tetragonal ZrNiRh2 (P4/mmm, #123) was studied in r2SCAN, where its spectral position of the reflectivity minimum equals 690 nm and its reflectance at the dip equals 46 %.
Within r2SCAN, Y4PS3 (I4/mmm) is found to have a spectral position of the reflectivity minimum of 490 nm and a reflectance at the dip of 5 %.
orthorhombic SrIn3Sn (Cmcm, #63) was studied in r2SCAN, where its spectral position of the reflectivity minimum equals 650 nm and its reflectance at the dip equals 59 %.
Within r2SCAN, CaCo2Ga5 (Immm) is found to have a spectral position of the reflectivity minimum of 410 nm and a reflectance at the dip of 42 %.
tetragonal Ti2WZn (P4/mmm, #123) was studied in r2SCAN, where its spectral position of the reflectivity minimum equals 690 nm and its reflectance at the dip equals 55 %.
Within r2SCAN, tetragonal Y2IrZnC (P4/mmm, #123) is found to have a spectral position of the reflectivity minimum of 470 nm and a reflectance at the dip of 44 %.
Within r2SCAN, hexagonal Y2VB6 (P6/mmm, #191) is found to have a spectral position of the reflectivity minimum of 480 nm and a reflectance at the dip of 36 %.
Within r2SCAN, SrCa2Mg2 (P4/mbm) is found to have a spectral position of the reflectivity minimum of 630 nm and a reflectance at the dip of 62 %.
orthorhombic ZrCu6Ga6 (Immm, #71) was studied in r2SCAN, where its spectral position of the reflectivity minimum equals 480 nm and its reflectance at the dip equals 54 %.
orthorhombic V3Cr2B6 (Cmmm, #65) was studied in r2SCAN, where its spectral position of the reflectivity minimum equals 460 nm and its reflectance at the dip equals 45 %.
cubic Mn4AuS8 (F-43m, #216) was studied in r2SCAN, where its spectral position of the reflectivity minimum equals 540 nm and its reflectance at the dip equals 36 %.
Within r2SCAN, monoclinic Ba2PtSn2 (C2/m, #12) is found to have a spectral position of the reflectivity minimum of 610 nm and a reflectance at the dip of 39 %.
monoclinic Rb2K2Hg2O (C2/m, #12) was studied in r2SCAN, where its spectral position of the reflectivity minimum equals 390 nm and its reflectance at the dip equals 12 %.
Within r2SCAN, tetragonal Sc2HfIr3 (P4/mmm, #123) is found to have a spectral position of the reflectivity minimum of 430 nm and a reflectance at the dip of 38 %.
Within r2SCAN, La4Co3Al16 (P4/mmm) is found to have a spectral position of the reflectivity minimum of 690 nm and a reflectance at the dip of 54 %.
CeNiSnH (Pnma) was studied in r2SCAN, where its spectral position of the reflectivity minimum equals 420 nm and its reflectance at the dip equals 41 %.
Within r2SCAN, orthorhombic CaNi2Al5 (Immm, #71) is found to have a spectral position of the reflectivity minimum of 600 nm and a reflectance at the dip of 51 %.
Within r2SCAN, tetragonal Ti3TaIr12 (P4/mmm, #123) is found to have a spectral position of the reflectivity minimum of 740 nm and a reflectance at the dip of 47 %.
orthorhombic Ba3PtAu2 (Cmmm, #65) was studied in r2SCAN, where its spectral position of the reflectivity minimum equals 700 nm and its reflectance at the dip equals 26 %.
Ca2MgGeN (P4/mmm) was studied in r2SCAN, where its spectral position of the reflectivity minimum equals 570 nm and its reflectance at the dip equals 26 %.
trigonal YMgRh2Si2 (P-3m1, #164) was studied in r2SCAN, where its spectral position of the reflectivity minimum equals 630 nm and its reflectance at the dip equals 43 %.
tetragonal VMn6Ge (P4/mmm, #123) was studied in r2SCAN, where its spectral position of the reflectivity minimum equals 500 nm and its reflectance at the dip equals 41 %.
Within r2SCAN, tetragonal La3AuZn2 (P4/mmm, #123) is found to have a spectral position of the reflectivity minimum of 610 nm and a reflectance at the dip of 60 %.
Within r2SCAN, Sr3Ag4Zn2 (C2/m) is found to have a spectral position of the reflectivity minimum of 680 nm and a reflectance at the dip of 62 %.
Within r2SCAN, cubic HfNbZn4 (F-43m, #216) is found to have a spectral position of the reflectivity minimum of 430 nm and a reflectance at the dip of 44 %.
Within r2SCAN, orthorhombic Mg5Cu6Al (Immm, #71) is found to have a spectral position of the reflectivity minimum of 690 nm and a reflectance at the dip of 64 %.
Within r2SCAN, BaScMg4 (F-43m) is found to have a spectral position of the reflectivity minimum of 670 nm and a reflectance at the dip of 37 %.
tetragonal ScRu2Sn (P4/mmm, #123) was studied in r2SCAN, where its spectral position of the reflectivity minimum equals 400 nm and its reflectance at the dip equals 41 %.
BaNiRhZn (R3m) was studied in r2SCAN, where its spectral position of the reflectivity minimum equals 560 nm and its reflectance at the dip equals 47 %.
cubic Ni2ZnSn (Fm-3m, #225) was studied in r2SCAN, where its spectral position of the reflectivity minimum equals 640 nm and its reflectance at the dip equals 35 %.
HfZr2NbN (P4/mmm) was studied in r2SCAN, where its spectral position of the reflectivity minimum equals 480 nm and its reflectance at the dip equals 49 %.
Within r2SCAN, orthorhombic LaIrB (Cmce, #64) is found to have a spectral position of the reflectivity minimum of 570 nm and a reflectance at the dip of 41 %.